Computed values

compound & space group & theory & remark & MoNi$_{2}$Si$_{3}$–MoCo$_{2}$Si$_{3}$ mixing energy (R3m endmembers as reference) [meV atom⁻¹] \\
\hline
Mo$_{2}$Co$_{3}$NiSi$_{6}$ & #6 & SCAN+rVV10 & doubtful: it includes the strain energy of another functional's geometry & 10.80 \\